Simulation summary

## monoclinic Cr₄Fe in C2/m, no. 12
PBEsol results
bulk modulus K: 265 GPa